formula & symmetry & theory & result \\
\hline
Nb$_2$CSb & R3m & rev-vdW-DF2 & cell volume (hexagonal axes, 12 atoms) 189.7 Å³ \\
Sc$_5$InN$_5$ & P4/mmm & DFT (r2SCAN) & cell volume (Z = 1) 141.3 Å³ \\
ZrNbCo$_4$ & F-43m & DFT (r2SCAN) & cell volume 322.6 Å³; number of formula units Z 4; volume per atom 13.44 Å³ \\
Cs$_2$CaP$_2$O$_6$ & R-3m & r2SCAN+rVV10 & cell volume (hexagonal axes) 532.6 Å³; number of atoms in the cell 33; volume per atom 16.14 Å³ \\
AgTcCl$_6$ & C2/m & r2SCAN+rVV10 & cell volume (Z = 2) 381.4 Å³; volume per atom 23.84 Å³ \\
SrEuSi$_2$Ge$_2$ & Imm2 & DFT-PBEsol & cell volume 266.5 Å³; number of formula units Z 2 \\
KNaCa$_2$Br$_6$ & R3 & DFT-PBEsol & cell volume (hexagonal axes) 972.1 Å³; number of formula units Z 3; volume per atom 32.40 Å³ \\
FeCo$_2$Ni & P4/mmm & DFT-PBEsol & cell volume (4 atoms) 42.35 Å³ \\
HfSSe & P3m1 & r2SCAN+rVV10 & cell volume (3 atoms) 71.11 Å³; volume per atom 23.70 Å³ \\
C54 RuAl$_2$ & - & DFT (r2SCAN) & cell volume (24 atoms) 329.8 Å³; volume per atom 13.74 Å³ \\
VRuN & I-4m2 & DFT-PBE & cell volume 132.3 Å³; number of atoms in the cell 12 \\
Os$_3$AgB$_2$ & P-6m2 & r2SCAN+rVV10 & cell volume (Z = 1) 72.42 Å³ \\
WMoS$_2$Te$_2$ & P-6m2 & PBE+D3(BJ) & cell volume 123.0 Å³; number of formula units Z 1; volume per atom 20.49 Å³ \\
Ga$_2$AlP$_3$ & Imm2 & PET-OMat-S (machine-learned potential) & cell volume (Z = 2) 250.5 Å³ \\
Sc$_3$AuO & I4/mcm & r2SCAN+rVV10 & cell volume 328.4 Å³; number of formula units Z 4 \\
Cd2Sn2SbP3 & C2 & DFT (r2SCAN) & cell volume 441.9 Å³; number of formula units Z 2; volume per atom 27.62 Å³ \\
Zn3CdSn2O8 & Pm & MACE-MPA-0 (machine-learned potential) & cell volume 175.9 Å³; number of formula units Z 1 \\
LiHf$_2$Ti & P4/mmm & hybrid DFT (HSE06) & cell volume (Z = 1) 79.98 Å³; volume per atom 19.99 Å³ \\
ordered Sn$_{0.75}$Si$_{0.25}$O$_2$ & C2/m & DFT-PBE & cell volume (24 atoms) 270.7 Å³ \\
Cs$_2$ThPu$_3$O$_{12}$ & C2/m & DFT (r2SCAN) & cell volume 650.5 Å³; number of atoms in the cell 36; volume per atom 18.07 Å³ \\
ZnNiF$_6$ & R-3 & DFT (r2SCAN) & cell volume (hexagonal axes) 265.2 Å³; number of atoms in the cell 24; volume per atom 11.05 Å³ \\
HfGeO$_4$ (hafnium germanate) & P2$_1$/m & DFT-PBE & cell volume 140.8 Å³; number of formula units Z 2; volume per atom 11.74 Å³ \\
MoMn3AlAs4 & Pm & r2SCAN+rVV10 & cell volume (Z = 8) 1199 Å³ \\
CaPbTi$_2$O$_5$S & Amm2 & PET-OMat-S (machine-learned potential) & cell volume (20 atoms) 303.1 Å³ \\
PSI$_2$Br & Pnma & r2SCAN+D4 & cell volume 756.4 Å³; number of atoms in the cell 20 \\
K$_2$SeO$_4$ (potassium selenate) & I4/mmm & MACE-MPA-0 (machine-learned potential) & cell volume (Z = 2) 224.8 Å³ \\
GeSnS$_3$Te & P3m1 & r2SCAN+rVV10 & cell volume 138.8 Å³; number of atoms in the cell 6 \\
CsTcF6 & R-3m & MACE-MPA-0 (machine-learned potential) & cell volume (hexagonal axes, Z = 3) 489.6 Å³; volume per atom 20.40 Å³ \\
A15 niobium-tin & - & DFT-PBEsol & cell volume 145.4 Å³; number of formula units Z 2; volume per atom 18.18 Å³ \\
MgZr$_2$C & P6$_3$/mmc & DFT (r2SCAN) & cell volume 153.1 Å³; number of formula units Z 2; volume per atom 19.14 Å³ \\
CrWN$_2$ & Pmm2 & DFT-PBEsol & cell volume (4 atoms) 36.18 Å³ \\
Tl$_3$Y$_3$NpS$_8$ & R-3m & r2SCAN+rVV10 & cell volume (hexagonal axes) 1235 Å³; number of formula units Z 3 \\